First-principles data

With DFT-LDA, we obtain for Cs2Ag2TiS4 (space group C222) a unit cell volume (18 atoms) of 461.1 Å³.
With MACE-MPA-0 (machine-learned potential), we obtain for LaScOSe2 (space group P4/nmm) a unit-cell volume (Z = 2) of 222.7 Å³.
With PBE+D3, we obtain for In3Sb3SeTe2S6 (space group Cm) a conventional cell volume (Z = 2) of 786.9 Å³.
With WC, we obtain for Rb2PdHg2Cl8 (space group C2/m) a volume of the conventional unit cell (Z = 2) of 697.7 Å³ and a volume per atom of 26.83 Å³.